{"compound": "tetragonal yttrium oxyfluoride", "space_group": "No. 85", "system": "temperature: 300", "method": "Boltzmann equation in r²SCAN", "average frequency-normalised phonon broadening at 300 K at the r2SCAN level [%]": 9.4}
{"compound": "orthorhombic Cu3AsSe2S2", "space_group": "No. 31", "system": "temperature: 300", "method": "Boltzmann equation in r²SCAN", "average frequency-normalised phonon broadening at 300 K at the r2SCAN level [%]": 3.2, "r2SCAN BTE coherent share of κ_lat at 300 K [%]": 3.28}